Computed values

Task: estimate the r2SCAN+rVV10 with HSE06 band edges result for cubic AuZn (110)/rhombohedral barium titanate (11-20) (remark: this method failed a lab check: a barrier's change between two metals on one substrate).
Answer: Φ_Bn 0.272 eV and Φ_Bp 3.39 eV

Task: estimate the r2SCAN+rVV10 with HSE06 band edges result for bcc niobium (110)/monoclinic Cu2SiSe3 (010) (remark: this method failed a lab check: a barrier's change between two metals on one substrate).
Answer: Φ_Bn 0.58 eV and Φ_Bp 0.83 eV

Task: estimate the r2SCAN with HSE06 band edges result for the silicon (110)–Rh2Si interface, with Cl segregation (remark: this method failed its lab check).
Answer: Φ_Bn 0.33 eV and Φ_Bp 0.79 eV

Task: estimate the r2SCAN with hybrid band edges result for a-Nb0.7Si0.3O2.35 on 4H-SiC (remark: a learned potential made the glass; this method failed a lab check: barrier for electrons).
Answer: conduction band offset (CBO, Nb0.7Si0.3O2.35 relative to 4H-SiC) -0.008 eV

Task: estimate the r2SCAN+rVV10 with HSE06 band edges result for Ag(111) on CaZrO3(001) (orthorhombic perovskite structure).
Answer: Φ_Bn 2.03 eV

Task: estimate the r2SCAN+rVV10 with HSE06 band edges result for hexagonal palladium silicide (0001)/cubic ceria (111) (remark: this method failed a lab check: a barrier's change between two metals on one substrate).
Answer: Φ_Bn 0.746 eV and Φ_Bp 2.73 eV

Q: What does r2SCAN with HSE06 band edges give for the aluminum arsenide (001)–YSn3 interface (remark: this method failed its lab check)?
A: The Φ_Bn is 0.66 eV and the Φ_Bp is 1.34 eV.

Task: estimate the r2SCAN with HSE06 band edges result for Tl on Ga2AsSb(001) (remark: this method failed a lab check: a barrier's change between two contacts on one III–V crystal; this method failed a lab check: a barrier's change between two nitrides or other such compounds on Si or Ge).
Answer: Φ_Bn 0.29 eV and Φ_Bp 0.12 eV

Q: What does r2SCAN+rVV10 with HSE06 band edges give for the tantalum pentoxide (110) (B-type pentoxide structure)/molybdenum (110) interface?
A: The Φ_Bn is 0.913 eV.

Task: estimate the r2SCAN+rVV10 with HSE06 band edges result for bcc tantalum (110)/orthorhombic AlO2H (100) (remark: this method failed a lab check: a barrier's change between two metals on one substrate).
Answer: Φ_Bn 2.95 eV and Φ_Bp 4.90 eV

Experimentally, Au on InP has a Schottky barrier for electrons of 0.52 eV (300 K, n-type; average where reported values spread) and a Schottky barrier for holes of 0.81 eV ((100) face, 300 K, p-type, chemically etched surface, photoresponse).
Q: What does r2SCAN+rVV10 with HSE06 band edges give for fcc gold (110)/cubic indium phosphide (110) (remark: this method failed a lab check: a barrier's change between two metals on one substrate)?
A: The Φ_Bn is 0.387 eV and the Φ_Bp is 0.995 eV.

Q: What does r2SCAN with hybrid band edges give for amorphous Al1O1.09N0.27 on GaN (remark: a learned potential made the glass; this method failed a lab check: barrier for electrons)?
A: The conduction band offset (CBO, Al1O1.09N0.27 relative to GaN) is 2.18 eV.

Task: estimate the r2SCAN with HSE06 band edges result for the AlGaN2 (10-10)–Zr3In interface (remark: this method failed its lab check).
Answer: Φ_Bn 1.46 eV and Φ_Bp 2.72 eV

Task: estimate the r2SCAN+rVV10 with HSE06 band edges result for Ir(001) on AlF3(10−10) (rhombohedral trifluoride structure).
Answer: Φ_Bn 3.38 eV

Task: estimate the r2SCAN with HSE06 band edges result for the α-Ga2O3 (11-20)–VPt2 interface (remark: this method failed its lab check).
Answer: Φ_Bn 0.89 eV and Φ_Bp 3.73 eV

Q: What does r2SCAN+rVV10 with HSE06 band edges give for cubic LaPt2 (111)/hexagonal barium nickelate (10-10) (remark: this method failed a lab check: a barrier's change between two metals on one substrate)?
A: The Φ_Bn is 0.73 eV and the Φ_Bp is 2.46 eV.